DFT results

Crystal & Symmetry & System & Method & Theoretical bandgap energy [eV] \\
\hline
ordered Zr₀.₅Ti₀.₅Te₂ & P2/m & +3.6% shear, axes [010] and [100] & rVV10 & 0.00 \\
SrTiVO5 & C2/c & - & HSE06 & 1.74 \\
magnesium hafnate & P4mm & - & PBE0 & 4.21 \\
NiW2O6 & P21/c & - & HSE06 & 1.93 \\